Calculated properties

| formula | space group | case | method | S (AMSET, ne = 10¹⁹ cm⁻³, T = 300 K) [uV/K] | peak n-type thermoelectric power factor S²σ at room temperature from AMSET [μW/(cm K²)] | peak n-type thermoelectric power factor S²σ at room temperature along the most favorable axis, from AMSET [μW/(cm K²)] | n-type power factor anisotropy at room temperature (AMSET, best-axis peak over worst-axis value at the same doping) | peak dimensionless figure of merit for electron carriers at room temperature with an assumed phonon thermal conductivity κph |
|---|---|---|---|---|---|---|---|---|
| CuTeCl5 | P4/n | temperature: 300, bands: hse06, carriers: electrons, doping: 19 | AMSET without the carriers' screening of phonons (r2SCAN's bands fitted to HSE06's, with spin-orbit coupling) | -282 | 4.0 | 12.0 | 46.3 | 0.10 |
| sapphire (aluminium oxide) | - | temperature: 300, bands: hse06, carriers: electrons, doping: 19 | AMSET (r2SCAN's bands fitted to HSE06's, with spin-orbit coupling) | -163 | 6.1 | 6.2 | 1.1 | 0.18 |